Calculated properties

Cd(10-10) contact to monolayer α-In2Se3 (tetrahedral In down); r²SCAN+rVV10; vacuum level change (sheet-covered minus bare surface) 1.349 eV